Simulation summary

DFT (LDA) gives AgCu₂Hf₃ (No. 35) (remark: doubtful: it includes the strain energy of another functional's geometry) an alloy formation enthalpy from the P4/nmm parent compounds HfCu and HfAg of 23.05 meV/atom.